First-principles data

Nb5O15Sr4 [C2/m] by r²SCAN+rVV10 → polarised reflectance contrast ΔR at 633 nm 3 points